Simulation summary

- Ba2Mn3Sb2O2 (I4/mmm, No. 139), Mo at infinite dilution: r2SCAN meta-GGA (remark: it replaces Mn; with a chemical potential of -0.07 eV for the replaced atom) heat of solution ΔH_sol from the pure element 1.27 eV
- ζ-Fe2N-type W2C, dilute O substitutional on C: r2SCAN meta-GGA (remark: with a chemical potential of -0.35 eV for the replaced atom) heat of solution ΔH_sol from the pure element -0.32 eV